First-principles data

RhIr2Te4Se2 (C2/m), (20-1) surface by RPBE => DFT-RPBE adsorption energy E_ads of O 1.49 eV, RPBE-calculated adsorption energy E_ads for OH 0.67 eV, E_ads(O) − E_ads(OH) (RPBE) 0.82 eV